DFT results

We ran r2SCAN+rVV10 on MgHg3Se4 (space group P-43m) and found that its magnetic moment is 0.00 μB/formula unit. When NaMnSb (space group P4/nmm) is calculated with DFT (LDA), the magnetic moment is 0.00 μB/formula unit.